HSE06 predicts that trigonal Co2AlSi2 in P-3m1 (+1% biaxial strain in the (0001) plane) has a volume of 12.0 Å³/atom.
r2SCAN predicts that tetragonal Pd12Zn3As in P4/mmm has an electrons per atom (filled shells, As 4p) of 3.2 and a band centre from the Fermi level (filled shells, As 4p) of -4.91 eV.
PBEsol gives cubic NiAlGe in F-43m (+1.6% uniaxial strain along [110]) a lowest optical phonon at the zone centre (negative if imaginary) of 204.8 cm⁻¹.
r2SCAN gives tetragonal YC2 in I4/mmm (at 600 K) an isochoric heat capacity of 2.63 MJ/(m³ K).
r²SCAN+rVV10 predicts that the (112) surface plane of tetragonal Tl5Te2I in I4/mcm has a surface energy of 0.32 J/m2.
r2SCAN gives recoil-free γ-ray resonance absorption by ruthenium-99 in orthorhombic NiRuIr4 in Pmmm an isomer shift against Ru metal (Ru) of -0.15 mm/s, a quadrupole coupling (Ru) of 0.18 mm/s, a field gradient Vzz (Ru) of 2.29 ×10²¹ V/m² and a field gradient's asymmetry (Ru) of 0.31.
r²SCAN+rVV10 gives orthorhombic yttrium fluoride (010) with a tetragonal titanium diantimonide (101) overlayer (remark: this method failed a lab check: work of separation) a work of separation of 0.63 J/m².
r²SCAN+rVV10 predicts that rhombohedral K3Pm3ZrS8 in R-3m (remark: 4f levels left out) has a theoretical least direct gap of 2.14 eV.